Calculated properties

## ReNi2 (Cmcm, no. 63)
r2SCAN+rVV10 results
conventional cell volume (12 atoms): 139.9 Å³

## ZrTiVN3 (P3m1, no. 156)
GGA-PBEsol results
conventional cell volume: 58.94 Å³
number of formula units Z: 1

## Ca2Ag3Zn14 (R3m, no. 160)
r²SCAN results
conventional cell volume (hexagonal axes, Z = 3): 935.9 Å³

## CsBeAs (C2/m)
WC results
conventional cell volume: 337.6 Å³
number of formula units Z: 4
volume per atom: 28.13 Å³

## SrNiCu (Imma)
r2SCAN+rVV10 results
conventional cell volume (12 atoms): 208.0 Å³
volume per atom: 17.33 Å³

## Hf3TiS8 (P-4m2, no. 115)
MACE-MPA-0 (machine-learned potential) results
conventional cell volume: 239.4 Å³
number of formula units Z: 1
volume per atom: 19.95 Å³

## Zn2Al2Se3Te2 (P-3m1, no. 164)
PET-OMAD-S+D3(BJ) (machine-learned potential) results
conventional cell volume (9 atoms): 210.3 Å³
volume per atom: 23.37 Å³

## TiAgZnGa (Pmmm, no. 47)
GGA-PBEsol results
conventional cell volume (Z = 1): 61.59 Å³

## Y2BiPS2 (P-4m2, no. 115)
r2SCAN+D3(BJ)-ATM results
conventional cell volume (Z = 1): 131.8 Å³
volume per atom: 21.97 Å³

## rock-salt hafnium(III) nitride (Fm-3m, no. 225)
r²SCAN results
conventional cell volume (8 atoms): 91.81 Å³
volume per atom: 11.48 Å³

## LaYTa2O8 (P2, no. 3)
GGA-PBEsol results
conventional cell volume (Z = 1): 154.2 Å³
volume per atom: 12.85 Å³

## Y4Pt3 (I-43d, no. 220)
GGA-PBE results
conventional cell volume: 670.6 Å³
number of formula units Z: 4

## BaCaBiH (P-6m2, no. 187)
r²SCAN results
conventional cell volume (4 atoms): 118.3 Å³

## ordered CaIn1.5Ga0.5Te4 (Pm, no. 6)
HSE results
conventional cell volume (14 atoms): 474.7 Å³

## CBrN (Pmmn, no. 59)
HSE06+D3 results
conventional cell volume (6 atoms): 143.7 Å³

## Sc3Ru2Au (P4/mmm)
HSEsol results
conventional cell volume (Z = 1): 100.3 Å³

## Zr2FeZn (P4/mmm, no. 123)
r²SCAN results
conventional cell volume (4 atoms): 70.40 Å³

## Pt2NiGe2 (Amm2, no. 38)
GGA-PBEsol results
conventional cell volume (Z = 4): 304.6 Å³

## Mo3Te4 (R-3)
r²SCAN results
conventional cell volume (hexagonal axes, 42 atoms): 1110 Å³

## Lu3Os7B2 (R-3m, no. 166)
GGA-PBE results
conventional cell volume (hexagonal axes, 36 atoms): 559.1 Å³

## LaScAl2O6 (P-3m1, no. 164)
GGA-PBE results
conventional cell volume: 121.2 Å³
number of formula units Z: 1
volume per atom: 12.12 Å³

## Hf2TiSi2 (P4/mbm, no. 127)
GGA-PBEsol results
conventional cell volume: 167.9 Å³
number of atoms in the cell: 10

## Mg3Au (P63cm, no. 185)
r²SCAN results
conventional cell volume: 477.1 Å³
number of formula units Z: 6

## MgGeO2 (Pmn21, no. 31)
SevenNet-0 (machine-learned potential) results
remark: doubtful: it relaxed to a cell whose proportions differ from the given one's by over 8%
conventional cell volume (Z = 2): 141.6 Å³